Calculations on Ni1 Ru1 Ta1 Zn1 (Pmmm) with r2SCAN yield a unit-cell volume (4 atoms) of 54.88 Å³. With PET-OMat-S (machine-learned potential), we obtain for MoPdCo2Ge2 (P4mm) a unit cell volume of 83.16 Å³ and a number of formula units Z of 1. Calculations on As1 Bi1 Mn2 Na2 (P4mm) with PBE yield a unit cell volume of 140.2 Å³ and a number of atoms in the cell of 6. Calculations on cubic potassium niobium oxide with AM05 yield a volume of the conventional unit cell of 63.50 Å³ and a number of atoms in the cell of 5. Calculations on Na2BF5 (I41/amd) with vdW-DF-cx yield a volume of the unit cell of 446.0 Å³, a number of atoms in the cell of 32 and a volume per atom of 13.94 Å³. Calculations on Co1 S1 Se1 Sn3 Ti3 (P-6) with HISS+SOC yield a volume of the conventional unit cell of 163.7 Å³ and a number of formula units Z of 1. Calculations on Co2 Th1 (P4332) with r2SCAN yield a volume of the conventional unit cell (12 atoms) of 220.8 Å³ and a volume per atom of 18.40 Å³. Calculations on MoSi2-type Ti2Pd (I4/mmm) with PET-OMAD-S (machine-learned potential) yield a cell volume V of 93.21 Å³ and a number of atoms in the cell of 6. Calculations on I4 Li1 O12 Sc1 (P-1) with r2SCAN+rVV10 yield a unit cell volume of 263.0 Å³, a number of formula units Z of 1 and a volume per atom of 14.61 Å³. With r2SCAN, we obtain for Br1 Cl5 Ge1 Rb1 Tl1 (Imm2) a unit cell volume (Z = 2) of 501.0 Å³. Calculations on SnPbMg2Se2Te2 (P3m1) with PET-OMAD-S (machine-learned potential) yield a volume of the conventional unit cell (8 atoms) of 248.5 Å³. With r2SCAN, we obtain for Ga3 La2 Pd4 Sn1 (P-4m2) a unit-cell volume (Z = 1) of 203.8 Å³. Calculations on Cl1 In1 O4 Sb2 (P4/mmm) with PBEsol yield a volume of the conventional unit cell of 118.4 Å³ and a number of atoms in the cell of 8. With MACE-MPA-0 (machine-learned potential), we obtain for Mo2CuCo5 (Amm2) a unit cell volume of 188.0 Å³ and a number of formula units Z of 2. Calculations on Be1 Bi2 Cs4 (R-3m) with r2SCAN+rVV10 yield a cell volume V (hexagonal axes) of 1076 Å³ and a number of formula units Z of 3. With r2SCAN+U, we obtain for Cd1 F6 Ni1 (R-3) a conventional cell volume (hexagonal axes, Z = 3) of 261.6 Å³.